{"compound": "Ga1 H1 Te1", "space_group": "P-1", "method": "rVV10", "cell volume [Å³]": 152.7, "number of formula units Z": 2}
{"compound": "Ag1 Dy2 Rh1", "space_group": "P4/mmm", "method": "r²SCAN", "unit-cell volume (Z = 1) [Å³]": 86.36, "volume per atom [Å³]": 21.59}
{"compound": "Hg1 Se1 Te1 Zn1", "space_group": "Pmm2", "method": "LDA", "unit cell volume (4 atoms) [Å³]": 108.5}
{"compound": "Ca1 Ge1 Li2 Mg2 Te2", "space_group": "R-3m", "method": "r²SCAN+rVV10", "unit cell volume (hexagonal axes, 24 atoms) [Å³]": 587.0}
{"compound": "CsCr5Te8", "space_group": "C2/m", "method": "r²SCAN", "unit cell volume [Å³]": 790.2, "number of formula units Z": 2}
{"compound": "K3Si2F11", "space_group": "C2/m", "method": "r²SCAN+rVV10", "volume of the conventional unit cell (Z = 4) [Å³]": 874.2}
{"compound": "O1 Sc6 Zr2", "space_group": "C2/m", "method": "PBEsol", "conventional cell volume [Å³]": 366.9, "number of formula units Z": 2}
{"compound": "Os1 S1 Sb1", "space_group": "P2_1/c", "method": "r²SCAN", "volume of the unit cell (12 atoms) [Å³]": 223.9}
{"compound": "Lu3NiGa2Ge3", "space_group": "P-62m", "method": "r²SCAN", "cell volume (Z = 1) [Å³]": 165.2, "volume per atom [Å³]": 18.36}
{"compound": "Co1 Ni6 Pt1", "space_group": "Pmm2", "method": "r²SCAN", "conventional cell volume [Å³]": 89.96, "number of atoms in the cell": 8}
{"compound": "L12 LuPt3", "space_group": "Pm-3m", "method": "r²SCAN", "unit-cell volume [Å³]": 66.52, "number of atoms in the cell": 4, "volume per atom [Å³]": 16.63}
{"compound": "N2 O3 Ti3", "space_group": "Cmcm", "method": "PET-OMAD-S (machine-learned potential)", "unit cell volume [Å³]": 360.4, "number of atoms in the cell": 32}